Simulation summary

[r²SCAN+rVV10] triclinic C4H20N18O2 (P-1, triclinic): m*_DOS (electrons) = 6.3 m_0, effective density of states in the conduction band at 300 K = 4e+20 per cm³, energy of the next conduction band above the lowest one = 0.34 eV, hole mass = 5.5 m_0, valence-band density-of-states effective mass = 5.4 m_0, effective density of states at the valence band edge at 300 K = 3.1e+20 per cm³
[r²SCAN+rVV10] monoclinic Tl3Pb2SbS6 (C2/m, monoclinic): m*_DOS (electrons) = 0.46 m_0, effective density of states in the conduction band at 300 K = 7.9e+18 per cm³, energy of the next conduction band above the lowest one = 2.13 eV, hole mass = 0.59 m_0, valence-band density-of-states effective mass = 1.8 m_0, effective density of states at the valence band edge at 300 K = 5.9e+19 per cm³
[r²SCAN+rVV10] trigonal K6TlBr8 (P-31m, trigonal): m*_DOS (electrons) = 11 m_0, effective density of states in the conduction band at 300 K = 9.5e+20 per cm³, energy of the next same-spin conduction band above the lowest conduction band = 3.66 eV, hole mass = 37 m_0, valence-band density-of-states effective mass = 14 m_0, effective density of states at the valence band edge at 300 K = 1.3e+21 per cm³
[DFT-r2SCAN] LaAsO4 (I41/a): m*_DOS (electrons) = 1.1 m_0, effective density of states in the conduction band at 300 K = 3e+19 per cm³, energy of the next conduction band above the lowest one = 0.45 eV, hole mass = 6.4 m_0, valence-band density-of-states effective mass = 12 m_0, effective density of states at the valence band edge at 300 K = 1e+21 per cm³
[DFT-r2SCAN] orthorhombic Na3TlO2 (Pnma, orthorhombic): m*_DOS (electrons) = 1.2 m_0, effective density of states in the conduction band at 300 K = 3.4e+19 per cm³, energy of the next conduction band above the lowest one = 0.18 eV, hole mass = 2.9 m_0, valence-band density-of-states effective mass = 5.9 m_0, effective density of states at the valence band edge at 300 K = 3.6e+20 per cm³
[r²SCAN+rVV10] trigonal TmAgTe2 (P-3m1, trigonal): m*_DOS (electrons) = 1.9 m_0, effective density of states in the conduction band at 300 K = 6.5e+19 per cm³, energy of the next conduction band above the lowest one = 1.23 eV, hole mass = 0.29 m_0, valence-band density-of-states effective mass = 0.64 m_0, effective density of states at the valence band edge at 300 K = 1.3e+19 per cm³
[r²SCAN+rVV10] monoclinic In2ClF (P2_1/m, monoclinic): m*_DOS (electrons) = 0.61 m_0, effective density of states in the conduction band at 300 K = 1.2e+19 per cm³, energy of the next conduction band above the lowest one = 0.27 eV, hole mass = 0.39 m_0, valence-band density-of-states effective mass = 0.41 m_0, effective density of states at the valence band edge at 300 K = 6.5e+18 per cm³
[DFT-r2SCAN] tetragonal MgIn2S4 (magnesium indium sulfide) (P4_122, tetragonal): m*_DOS (electrons) = 0.17 m_0, effective density of states in the conduction band at 300 K = 1.7e+18 per cm³, energy of the next conduction band above the lowest one = 0.34 eV, hole mass = 1.2 m_0, valence-band density-of-states effective mass = 3.0 m_0, effective density of states at the valence band edge at 300 K = 1.3e+20 per cm³
[r²SCAN+U] monoclinic Na2MnCr2O6 (C2/m, monoclinic): m*_DOS (electrons) = 4.4 m_0, effective density of states in the conduction band at 300 K = 2.3e+20 per cm³, energy of the next same-spin conduction band above the lowest conduction band = 0.13 eV, energy of the opposite-spin conduction band minimum above the CBM = 0.86 eV, hole mass = 5.6 m_0, valence-band density-of-states effective mass = 7.6 m_0
[DFT-r2SCAN] triclinic Na4PbO4 (sodium orthoplumbate) (P-1, triclinic): m*_DOS (electrons) = 0.44 m_0, effective density of states in the conduction band at 300 K = 7.3e+18 per cm³, energy of the next conduction band above the lowest one = 1.50 eV, hole mass = 12 m_0, valence-band density-of-states effective mass = 11 m_0, effective density of states at the valence band edge at 300 K = 8.8e+20 per cm³
[DFT-r2SCAN] orthorhombic Sr3CrN4 (Pnma, orthorhombic): m*_DOS (electrons) = 1.6 m_0, effective density of states in the conduction band at 300 K = 5.3e+19 per cm³, energy of the next conduction band above the lowest one = 0.16 eV, hole mass = 2.2 m_0, valence-band density-of-states effective mass = 3.8 m_0, effective density of states at the valence band edge at 300 K = 1.8e+20 per cm³
[r²SCAN+U] tetragonal Tl4V3F10 (I4/mmm, tetragonal): m*_DOS (electrons) = 1.6 m_0, effective density of states in the conduction band at 300 K = 4.9e+19 per cm³, energy of the next same-spin conduction band above the lowest conduction band = 0.00 eV, valence-band density-of-states effective mass = 43 m_0, effective density of states at the valence band edge at 300 K = 7.1e+21 per cm³, ΔE to next VB (same spin) = 0.00 eV
[r²SCAN+rVV10] Pb4(CO3)Cl6·H2O (P21/m): m*_DOS (electrons) = 0.89 m_0, effective density of states in the conduction band at 300 K = 2.1e+19 per cm³, energy of the next conduction band above the lowest one = 0.00 eV, hole mass = 2.3 m_0, valence-band density-of-states effective mass = 2.2 m_0, effective density of states at the valence band edge at 300 K = 8.2e+19 per cm³
[DFT-r2SCAN] KCuHfS3 (Cmcm): m*_DOS (electrons) = 2.0 m_0, effective density of states in the conduction band at 300 K = 6.8e+19 per cm³, energy of the next conduction band above the lowest one = 0.00 eV, hole mass = 0.71 m_0, valence-band density-of-states effective mass = 1.4 m_0, effective density of states at the valence band edge at 300 K = 4.2e+19 per cm³
[r²SCAN+rVV10] LiTlSnBr6 (P-31c): m*_DOS (electrons) = 1.3 m_0, effective density of states in the conduction band at 300 K = 3.7e+19 per cm³, energy of the next conduction band above the lowest one = 0.11 eV, hole mass = 0.81 m_0, valence-band density-of-states effective mass = 1.3 m_0, effective density of states at the valence band edge at 300 K = 3.8e+19 per cm³
[r²SCAN+rVV10] monoclinic C8H20N2NiO6 (P2_1/c, monoclinic): m*_DOS (electrons) = 14 m_0, effective density of states in the conduction band at 300 K = 1.3e+21 per cm³, energy of the next same-spin conduction band above the lowest conduction band = 0.00 eV, energy of the opposite-spin conduction band minimum above the CBM = 1.16 eV, hole mass = 8.9 m_0, valence-band density-of-states effective mass = 5.7 m_0
[DFT-r2SCAN] La3Y13O24 (C2): m*_DOS (electrons) = 0.64 m_0, effective density of states in the conduction band at 300 K = 1.3e+19 per cm³, energy of the next conduction band above the lowest one = 0.55 eV, hole mass = 4.4 m_0, valence-band density-of-states effective mass = 5.8 m_0, effective density of states at the valence band edge at 300 K = 3.5e+20 per cm³
[r²SCAN+U] tetragonal ZnCrSi4O10 (P4/ncc, tetragonal): m*_DOS (electrons) = 0.55 m_0, effective density of states in the conduction band at 300 K = 1e+19 per cm³, energy of the next same-spin conduction band above the lowest conduction band = 0.26 eV, ΔE to next VB (same spin) = 0.00 eV
[DFT-r2SCAN] monoclinic FrCaAsO4 (P2_1/m, monoclinic): m*_DOS (electrons) = 0.42 m_0, effective density of states in the conduction band at 300 K = 6.7e+18 per cm³, energy of the next conduction band above the lowest one = 1.77 eV, hole mass = 6.7 m_0, valence-band density-of-states effective mass = 9.4 m_0, effective density of states at the valence band edge at 300 K = 7.2e+20 per cm³
[r²SCAN+U] Li4CoCrO6 (C2): m*_DOS (electrons) = 2.4 m_0, effective density of states in the conduction band at 300 K = 9.1e+19 per cm³, energy of the next same-spin conduction band above the lowest conduction band = 0.70 eV, energy of the opposite-spin conduction band minimum above the CBM = 0.50 eV, hole mass = 2.5 m_0, valence-band density-of-states effective mass = 1.6 m_0
[r²SCAN+U] monoclinic Ra2CeNbO6 (C2/m, monoclinic): m*_DOS (electrons) = 1.2 m_0, effective density of states in the conduction band at 300 K = 3.2e+19 per cm³, energy of the next same-spin conduction band above the lowest conduction band = 0.58 eV, energy of the opposite-spin conduction band minimum above the CBM = 0.06 eV, valence-band density-of-states effective mass = 33 m_0, effective density of states at the valence band edge at 300 K = 4.8e+21 per cm³
[DFT-r2SCAN] cubic Sr2BiNbO6 (Pn-3, cubic): m*_DOS (electrons) = 2.3 m_0, effective density of states in the conduction band at 300 K = 8.8e+19 per cm³, energy of the next conduction band above the lowest one = 0.00 eV, hole mass = 0.61 m_0, valence-band density-of-states effective mass = 0.66 m_0, effective density of states at the valence band edge at 300 K = 1.3e+19 per cm³
[DFT-r2SCAN] LiSr3SbO6 (R-3c): m*_DOS (electrons) = 0.43 m_0, effective density of states in the conduction band at 300 K = 7e+18 per cm³, energy of the next conduction band above the lowest one = 1.42 eV, hole mass = 2.7 m_0, valence-band density-of-states effective mass = 5.5 m_0, effective density of states at the valence band edge at 300 K = 3.3e+20 per cm³
[r²SCAN+rVV10] orthorhombic Pb3O2(CO3) (Pnma, orthorhombic): m*_DOS (electrons) = 1.1 m_0, effective density of states in the conduction band at 300 K = 2.9e+19 per cm³, energy of the next conduction band above the lowest one = 0.00 eV, hole mass = 2.1 m_0, valence-band density-of-states effective mass = 5.0 m_0, effective density of states at the valence band edge at 300 K = 2.8e+20 per cm³